DFT results

HfPdSi (Pnma, no. 62); DFT-r2SCAN; cell volume V 191.8 Å³; number of atoms in the cell 12
TiVC$_2$ (P$\bar{4}$m2, no. 115); PET-MAD-S 1.6 (machine-learned potential); unit cell volume 49.12 Å³; number of formula units Z 1
Al$_6$As$_2$PSb$_3$ (P31m, no. 157); DFT-PBE; volume of the unit cell (12 atoms) 314.3 Å³
SiGe$_8$C (R3m, no. 160); DFT-PBEsol; volume of the unit cell (hexagonal axes, 30 atoms) 609.6 Å³; volume per atom 20.32 Å³
YAgS$_2$ (C2, no. 5); PET-OMat-S+D3(BJ) (machine-learned potential); cell volume 171.2 Å³; number of atoms in the cell 8
Mo7Rh (Amm2); MACE-MPA-0 (machine-learned potential); unit cell volume (16 atoms) 251.6 Å³
Ba$_2$Au$_4$SnBi$_3$ (P$\bar{4}$m2, no. 115); r2SCAN+rVV10; unit-cell volume 279.0 Å³; number of formula units Z 1
PbSi2C3 (P63mc); DFT-r2SCAN; unit cell volume 153.1 Å³; number of formula units Z 2; volume per atom 12.76 Å³
Al$_2$BAs$_3$ (Imm2, no. 44); HSE03; conventional cell volume 234.6 Å³; number of formula units Z 2; volume per atom 19.55 Å³
Cu$_{23}$In$_6$ (Fm$\bar{3}$m, no. 225); DFT-r2SCAN; unit-cell volume 1595 Å³; number of formula units Z 4
B$_4$AsSb$_3$ (R3m, no. 160); DFT (LDA); volume of the unit cell (hexagonal axes) 394.1 Å³; number of atoms in the cell 24
Cd$_2$Hg$_3$S$_3$Se$_2$ (R3m, no. 160); DFT-PBEsol; unit cell volume (hexagonal axes) 797.8 Å³; number of formula units Z 3